r2SCAN+rVV10 and r2SCAN predicts that rhombohedral ScSbSe3 in R3m, rhombohedral has a centre of the most intense infrared absorption band of 208 cm⁻¹, an integrated intensity of the strongest infrared absorption band of 1060 km/mol, a total IR intensity of 2709 km/mol and a highest polar LO phonon frequency of 286 cm⁻¹.